compound; symmetry; theory; volume [Å³ per atom]
Pd5InAs; P4/mmm; DFT-r2SCAN; 16.3
Sr4Ga3Ge; Pmm2; DFT-r2SCAN; 30.6
K2MgBe2Se4; C2/m; DFT-r2SCAN; 22.8
TaAsO5; P4/nmm; DFT-PBEsol; 12.8
ScPd2In2; P-3m1; DFT-r2SCAN; 19.9
Pt4Au; R-3m; PET-OMAD-S (machine-learned potential); 15.4
BaCu2Si; R-3m; DFT-r2SCAN; 21.2
YZn4Ga3; P4/mmm; DFT-r2SCAN; 17.6
Sc6SbSe4; Cmcm; DFT-r2SCAN; 21.4
Hf5TaRu6; Immm; PET-MAD-S 1.6 (machine-learned potential); 16.8
TaAg2; P6/mmm; DFT-r2SCAN; 17.0
Ga2SnO4; Ama2; DFT-r2SCAN; 14.9